formula; space group; method; surface energy [J/m²]
Bi₂Tl₃K₃ (101); Cmcm; DFT (r2SCAN); 0.20